Calculated properties

## F3Sb [Pnma]
r²SCAN+D3 results
net moment per formula unit: 0.00 μB

## CoHPO3·H2O [P1]
r²SCAN+U+rVV10 results
total magnetic moment per formula unit: 0.00 μB

## F6NiSn [R-3]
SCAN+rVV10 results
remark: other calculations of this phase find no net moment
total spin moment: 2.0 μB/formula unit

## BaCI [P-3m1]
SCAN results
total spin moment: 0.00 μB per formula unit

## CaCu3Ge3O12Si [R-3]
PBEsol+U results
remark: another spin order may be lower
net moment per formula unit: 3.0 μB

## CoFe3Li4Se8 [R-3m]
PBEsol results
remark: another spin order may be lower
net magnetic moment: 3.00 μB per formula unit

## B2 HgMn
PBE results
remark: not the ground state
total magnetic moment per formula unit: 3.80 μB

## GeNi6Zn [P-6m2]
r2SCAN results
remark: other calculations of this phase find no net moment
magnetic moment per formula unit: 1.75 μB

## Ti3BiTe [P4/nmm]
r2SCAN results
total magnetic moment: 0.00 μB/formula unit

## Co11Mo2NiTa2 [Amm2]
PBE results
remark: another spin order may be lower
net magnetic moment: 2.6 μB/formula unit

## CoPu3 [Cmcm]
r2SCAN results
net moment per formula unit: 0.00 μB

## C15 Be2Ta
PBEsol results
total magnetic moment per formula unit: 0.00 μB

## MgNiO6Ti2 [R3]
vdW-DF-C09 results
remark: other calculations of this phase find no net moment
net magnetic moment: 2.0 μB/formula unit

## LiC6O5N2H5 [P2_1/m]
r²SCAN+D4 results
net moment: 0.00 μB/formula unit

## B12H12IK3 [R-3m]
r2SCAN results
total spin moment: 0.00 μB per formula unit

## MoNiO6Te [P2_12_12]
HSE06 results
remark: not the ground state
total magnetic moment: 2.00 μB/formula unit

## half-Heusler NiSbTi
r²SCAN+D3 results
remark: in its own antiferromagnetic order
net magnetic moment: 0.00 μB/formula unit

## YWO4Br [P-1]
r²SCAN+rVV10 results
magnetic moment per formula unit: 0.00 μB

## HfO2 [P-3m1]
PBE results
total spin moment per formula unit: 0.00 μB

## CuO6SrTe [P-31m]
r2SCAN results
remark: another spin order may be lower
magnetic moment per formula unit: 0.58 μB

## F8Mn3Zn [P2/m]
PBEsol results
remark: another spin order may be lower
total spin moment per formula unit: 15.0 μB

## Br3Cu2Tl [Cmc2_1]
r²SCAN+rVV10 results
net moment per formula unit: 0.00 μB

## B7AsP6 [R3]
r2SCAN results
total spin moment: 0.00 μB per formula unit

## EuGe3V [P6_3/mmc]
PBE+U results
remark: another spin order may be lower
net magnetic moment: 6.87 μB per formula unit